Computed values

Hf₃La₄O₁₂ [R3̄, No. 148] was studied in DFT (PBE), where its unit-cell volume (hexagonal axes, Z = 3) equals 795.1 Å³. Within DFT (PBEsol), In₂Ni₃LiMg₂ [P4̄m2, No. 115] (remark: doubtful: the cell isn't fully relaxed) is found to have a unit-cell volume of 119.3 Å³ and a number of formula units Z of 1. Bi₈Te₃ [R3̄m, No. 166] was studied in r2SCAN+D3(BJ), where its unit-cell volume (hexagonal axes) equals 1158 Å³ and its number of formula units Z equals 3. LaTlOSe [P2₁/m, No. 11] was studied in DFT (r2SCAN), where its unit-cell volume equals 213.2 Å³ and its number of formula units Z equals 2. WAlLa₂N₅ [P2₁/c, No. 14] was studied in DFT (r2SCAN), where its unit-cell volume equals 549.7 Å³ and its number of atoms in the cell equals 36. Within optB88-vdW, Sr6AsPSb2 [Pmm2] is found to have a unit-cell volume (10 atoms) of 345.5 Å³ and a volume per atom of 34.55 Å³. PdCs₂H₃Cl [Amm2, No. 38] was studied in AM05, where its unit-cell volume equals 358.5 Å³ and its number of formula units Z equals 2. Pd₃Ni₅ [I4/mmm, No. 139] was studied in PET-OMat-S (machine-learned potential), where its unit-cell volume equals 201.8 Å³ and its number of atoms in the cell equals 16. AuAsO₄ [I4̄, No. 82] was studied in MACE-MPA-0 (machine-learned potential), where its unit-cell volume equals 176.7 Å³ and its number of atoms in the cell equals 12. mercury selenogallate [P4̄2m, No. 111] was studied in revTPSS, where its unit-cell volume (7 atoms) equals 183.3 Å³. Within rSCAN, cubic perovskite SrCoO3 [Pm-3m] is found to have a unit-cell volume of 54.53 Å³ and a number of atoms in the cell of 5. Al₄Pd₅La [P4/mmm, No. 123] was studied in PET-OMat-S (machine-learned potential), where its unit-cell volume equals 162.6 Å³ and its number of atoms in the cell equals 10.